According to r2SCAN+rVV10, anti-Th3P4-type As₃Pr₄ has a shear modulus G of 34.3 GPa, a modulus of elasticity of 89.1 GPa, a Poisson ratio (ν) of 0.30, a mass density of 7.03 g/cm^3, a bulk modulus of 74.1 GPa and a universal anisotropy index A^U of 0.29. Measurements on it find a density of 7.196 g/cm³ (anti-Th3P4 type, X-ray diffraction).

At the r2SCAN with spin–orbit coupling level, La₂NSb (space group #62) shows a VB spin splitting of 0.00 meV, a linear-in-k valence-band spin-splitting parameter of 0.00 eV Å, a conduction-band spin splitting of 0.00 meV and a k-linear conduction-band spin-splitting coefficient of 0.00 eV Å.

At the r2SCAN with HSE06 band edges level, a nitrogen atom occupying an oxygen lattice site in CaGeO₃ (space group #2) (2i site at (0.2, 0.98, 0.38)) (remark: further charges may be stable) shows a no. of unpaired electrons for defect charge 0 of 1 and a no. of unpaired electrons for defect charge -1 of 0.00.

At the DFT-r2SCAN level, Pt in place of Co at the interface of CoSi2(110) on Si(110) (0.8×10¹⁴ per cm²) (remark: an idealized interface; this method failed its lab check) shows a change in the conduction-band Schottky barrier with dopant segregation (doped − undoped) of -0.01 eV.

At the DFT-r2SCAN level, Cu₅NbO₄ (space group #1) shows a formation enthalpy of -1.19 eV atom⁻¹.

According to DFT-r2SCAN, AlInO₃ (space group #194) has a single-crystal elastic constant C11 of 317 GPa, a single-crystal elastic constant C12 of 158 GPa, a single-crystal elastic constant C13 of 146 GPa, a single-crystal elastic constant C33 of 335 GPa and a single-crystal elastic constant C44 of 126 GPa.

At the DFT-HSE06 level, the complex formed by a lithium atom occupying a gallium lattice site and a carbon atom occupying an oxygen lattice site in monoclinic Ga₂O₃ shows a binding energy (C_O⁴⁺ + Li_Ga²⁻ ⇌ (C_O–Li_Ga)²⁺, positive if bound) of 4.55 eV.

At the DFT-r2SCAN level, P2O5 (space group Fdd2) shows a bulk modulus B_0 of 43 GPa. As measured, P2O5 (amorphous) has a bulk modulus of 24.8 GPa (293 K).

According to DFT-r2SCAN, InSr₅Zn₂ (space group #140) has a Sr 4d projected DOS at the Fermi level (states/eV per Sr atom) of 0.58, a Zn 3d projected DOS at the Fermi level (states/eV per Zn atom) of 0.005, an In 5s projected DOS at the Fermi level (states/eV per In atom) of 0.010 and an In 5p projected DOS at the Fermi level (states/eV per In atom) of 0.61.

According to PET-OMAD-S+D3(BJ) (machine-learned potential), Sn3S3Se2Te (space group R3) (remark: doubtful: it relaxed to a cell whose proportions differ from the given one's by over 8%) has an elastic stiffness coefficient c44 of 14.67 GPa and an isotropic Poisson ratio (VRH) of 0.309.

At the r2SCAN with spin–orbit coupling level, C₇H₅NSSe (space group #14) shows a VB spin splitting of 0.00 meV, a linear-in-k valence-band spin-splitting parameter of 0.00 eV Å, a conduction-band spin splitting of 0.00 meV and a k-linear conduction-band spin-splitting coefficient of 0.00 eV Å.

According to r2SCAN+rVV10 with HSE06 band edges, an aluminum vacancy in AlGa₂Sb₃ (space group #119) has a (2−/3−) CTL above the VBM of 0.69 eV and a (2−/3−) CTL below the CBM of 0.49 eV.

According to r2SCAN+rVV10, Ac₂K₂NpS₆ (space group #12) has an electron effective mass for density of states calculations of 8.8 m0, an effective conduction band density of states (300 K) of 6.6e+20 per cm³, an E(next same-spin CB) − E(lowest CB) of 0.00 eV, a ΔE from CBM to opposite-spin CBM of 0.61 eV, a hole effective mass m_p* of 5.6 m0 and a density of states effective mass of holes of 5.4 m0.

At the MS2 level, OV₂ (space group #164) shows a volume of 10.4 Å³ per atom.

At the G0W0@r2SCAN, plus r2SCAN's shift by spin-orbit coupling level, α-Bi2O3 (space group P21/c) (on the r2SCAN structure) shows a calculated smallest valence-to-conduction band separation at the same k-point of 3.41 eV. In the lab, Bi2O3 (β, tetragonal, P-421c) shows a band gap of 2.58 eV.

At the DFT-r2SCAN level, CTiW (space group #157) shows a ρ_ph(300 K) in the ab plane of 54.92 μΩ cm, a c-axis resistivity due to electron-phonon scattering at 300 K of 78.65 μΩ cm, an electron-phonon coupling strength λ of 0.384 and an electron mean free path at 300 K of 4.102 nm.

According to DFT-PBEsol, C₂HfMo₃N₂ (space group #164) (lattice fixed to that of NbMo₃C₂N₂) has a ρ_ph(300 K) in the ab plane of 40.65 μΩ cm, a c-axis resistivity due to electron-phonon scattering at 300 K of 111.1 μΩ cm, an electron-phonon coupling strength λ of 0.600 and an electron mean free path at 300 K of 6.251 nm.

According to r2SCAN+rVV10, Rb₈SSb₂ (space group #71) has a distance to the convex hull of 20 meV atom⁻¹, an E_coh of 2.08 eV atom⁻¹, a mass density of 3.46 g/cm^3 and a formation energy per atom including spin-orbit coupling of -0.691 eV atom⁻¹.

According to r2SCAN+rVV10, C16H16CuN2O5 (space group P-1) has a single-crystal elastic constant C24 of -6.8 GPa, a single-crystal elastic constant C25 of -4.6 GPa, a single-crystal elastic constant C26 of 4.2 GPa, a single-crystal elastic constant C34 of -4.6 GPa, a single-crystal elastic constant C35 of -5.0 GPa and a single-crystal elastic constant C36 of 2.5 GPa.

According to DFT-HSE06, Ca₆FNSiSn (space group #216) has a mass density of 3.064 g/cm^3, an average distance from each atom to its closest neighbor of 2.574 angstrom, an a-axis lattice constant of 9.694 angstrom, a mean bond length at the Sn site for 12-fold coordination of 3.429 angstrom and a mean bond length at the Si site for 12-fold coordination of 3.429 angstrom.

At the r2SCAN+rVV10 level, CuK₃Se₂ (space group #167) shows a distance between the nearest copper and selenium atoms of 2.24 angstrom and a distance between the nearest potassium and selenium atoms of 3.28 angstrom.

At the HSE06 with spin–orbit coupling level, electrons in Y3Rh9Sn3Si2 (space group P-62m) shows a thermoelectric power at 900 K and a carrier density of 1e+18 cm⁻³ of -12 uV/K, a thermoelectric power at 900 K and a carrier density of 1e+19 cm⁻³ of -12 uV/K, a thermoelectric power at 900 K and a carrier density of 1e+20 cm⁻³ of -13 uV/K and a thermoelectric power at 900 K and a carrier density of 1e+21 cm⁻³ of -23 uV/K.

At the DFT-r2SCAN level, CaCu₂ (space group #74) shows a real part ε_1 of the complex permittivity for 633 nm light of -9.8 and an ε″(633 nm) of 17.

According to DFT-r2SCAN, CrRb₃S₆Sc₂ (space group #12) has a formation enthalpy of -1.72 eV atom⁻¹.